Calculated properties

LDA predicts that rock-salt TaC (space group Fm-3m) has a volume of the unit cell of 86.67 Å³ and a number of formula units Z of 4.

r2SCAN predicts that NaBaAgSiO4 (space group I-4) has a unit cell volume of 229.8 Å³, a number of atoms in the cell of 16 and a volume per atom of 14.36 Å³.

PBE+U gives Gd12Ni6Pb (space group Im-3) a cell volume (38 atoms) of 965.6 Å³.

HSE06 predicts that Ga4Al2O9 (space group C2/m) has a unit cell volume (60 atoms) of 604.2 Å³ and a volume per atom of 10.07 Å³.